| Compound | Symmetry | Case | Method | Remark | Result | experiment |
|---|---|---|---|---|---|---|
| InSe3 | P1 | - | DFT (r2SCAN) | signs depend on the cell's orientation | SHG coefficient d11 -50.1 pm/V; SHG coefficient d33 -42.0 pm/V; SHG coefficient d32 -39.1 pm/V; SHG coefficient d22 32.4 pm/V; SHG coefficient d31 25.7 pm/V; SHG coefficient d23 22.8 pm/V | - |
| orthorhombic AlCuAgNi | Pmmm | under biaxial strain of +1% in the (001) plane | DFT (PBEsol) | - | volume per atom 13.1 Å3/atom | - |
| tetragonal ordered NiGa0.8Al0.2 | P4/mmm | - | DFT (r2SCAN) | - | volume per atom 11.9 Å3/atom | - |
| monoclinic Rb2SiS3 | C2/m | hole carriers | r2SCAN + spin-orbit coupling | - | Seebeck coefficient (1e+18 cm⁻³ doping, 300 K) 682 μV/K; Seebeck coefficient (1e+19 cm⁻³ doping, 300 K) 485 μV/K; Seebeck coefficient (1e+20 cm⁻³ doping, 300 K) 293 μV/K; Seebeck coefficient (1e+21 cm⁻³ doping, 300 K) 123 μV/K | - |
| amorphous Fe-B-Co alloy (33 at.% B and 25 at.% Co, balance Fe) | - | - | DFT (r2SCAN) | a learned potential made the glass | mass per unit volume 7.39 g/cc | - |
| (013) orthorhombic GaNaO2 surface | Pnma | - | r2SCAN+rVV10 | - | surface energy σ 0.99 J m-2 | - |
| monoclinic FeSbTe | P21/c | - | DFT (r2SCAN) | - | E_hull 111 meV atom⁻¹; E_coh 3.14 eV per atom; theoretical density 8.24 g/cc; formation energy with SOC 0.028 eV per atom | density = 7.97 g/cm³ (arsenopyrite type, 298 K, X-ray density) |
| orthorhombic Ta2SrBaO7 | Immm | - | DFT (r2SCAN) | - | elastic compliance S11 at 0 K 3.48 1/TPa; elastic compliance S22 at 0 K 3.21 1/TPa; elastic compliance S33 at 0 K 7.87 1/TPa; elastic compliance S12 at 0 K -0.49 1/TPa; elastic compliance S13 at 0 K -1.55 1/TPa; elastic compliance S23 at 0 K -1.02 1/TPa | - |
| Ba2Rh5B4 | Fmmm | - | DFT (r2SCAN) | - | ε2 at 0.5 eV excluding the intraband (Drude) term 32; ε2 at 0.75 eV excluding the intraband (Drude) term 26; ε2 at 1 eV excluding the intraband (Drude) term 25; ε2 at 1.25 eV excluding the intraband (Drude) term 28; ε2 at 1.5 eV excluding the intraband (Drude) term 22; ε2 at 2 eV excluding the intraband (Drude) term 16 | - |
| tetragonal Nb3Te2 | I4/mmm | - | vdW-DF-cx | - | energy of exfoliation 31.4 meV/Å^2 | - |
| CsSrTmBr6 | P312 | - | hybrid DFT (HSE06) | 4f levels left out | calculated direct gap Eg^dir 6.11 eV | - |
| YbIn(110)/bcc W(110) stack | - | - | r2SCAN+rVV10 | - | ideal work of separation (W_sep) 2.92 J m-2; minimum interfacial distance 2.80 angstrom; interfacial contact potential -1.28 eV | - |
| triclinic C18H15ClN2O2S | P-1 | - | r2SCAN+rVV10 | - | electric field gradient Vzz at S -1.55 ×10²¹ V/m²; sulfur electric field gradient (EFG) asymmetry parameter 0.11; S quadrupolar coupling constant CQ (absolute value) 2.60 MHz; highest NQR transition frequency for S 1.30 MHz; electric field gradient Vzz at Cl 35.0 ×10²¹ V/m²; chlorine electric field gradient (EFG) asymmetry parameter 0.12 | - |
| triclinic PbSnCu8Pt6 | P-1 | under biaxial strain of -1% in the (001) plane | PET-OMat-S (machine-learned potential) | - | strain energy 1.914 meV atom⁻¹; average in-plane stress (tensile positive) -2.115 GPa | - |
| monoclinic ZrSm2PbO7 | P2/c | - | DFT (r2SCAN) | - | theoretical density 7.67 g/cc; formation energy ΔEcp relative to the most competing phases 8 meV atom⁻¹ | - |
| CuZnGa3 | C2/m | - | DFT (r2SCAN) | - | hyperbolic window width 0.00 eV; mean imaginary dielectric constant ε₂ due to interband transitions at wavelengths of 800 to 2500 nm 62 | - |
| rhombohedral CoLa2LiO6 | R-3 | - | DFT (r2SCAN) | - | formation energy from the elements -2.59 eV per atom | - |
| monoclinic BiAuPd4 | C2/m | - | DFT (r2SCAN) | - | palladium 4d density of states at the Fermi energy per eV per palladium atom 0.32; gold 5d density of states at the Fermi energy per eV per gold atom 0.12; bismuth 6s density of states at the Fermi energy per eV per bismuth atom 0.088; bismuth 6p density of states at the Fermi energy per eV per bismuth atom 0.47 | - |
| Ti2RuO6 | P42/mnm | - | DFT (r2SCAN) | - | calculated direct gap Eg^dir 0.59 eV | - |
| Na2LiInP2 | Ibam | - | DFT (r2SCAN) | - | calculated direct gap Eg^dir 1.59 eV | - |
| cubic Fe4MnSc | F-43m | - | r2SCAN + spin-orbit coupling | - | spin-only saturation magnetization μ₀M_s 1.80 T | - |
| triclinic C12H22Er2O23 | P1 | - | r2SCAN+rVV10 | - | effective mass of electrons at an angle of 2° to the crystallographic a axis 4.2 m_0; electron effective mass at 27° from [011] 9.8 m_0; electron effective mass at 12° from [01−1] 25 m_0 | - |
| monoclinic Pb2NaYS4 | P2/m | - | PET-MAD-S 1.6 (machine-learned potential) | - | GH 33.18 GPa; Young's modulus (Voigt–Reuss–Hill average) 83.10 GPa; Voigt-Reuss-Hill Poisson ratio ν_VRH 0.252; longitudinal sound speed in the polycrystalline material 4.248 km s⁻¹; isotropic aggregate VS 2.445 km s⁻¹; Debye temperature ΘD from the average sound velocity 278.4 K | - |
| (001) tetragonal In6Ir4Ba surface | I-42m | 9.9 Å thick | PET-MAD-S 1.6 (machine-learned potential) | - | surface energy σ 1.34 J m-2 | - |